AlAu$_3$Mn$_2$ (P4mm)
functional: r2SCAN
net spin moment: 1.44 Bohr magnetons per atom

Hf4Fe2Al5 (P2/m)
functional: r2SCAN
net spin moment: 0.14 Bohr magnetons per atom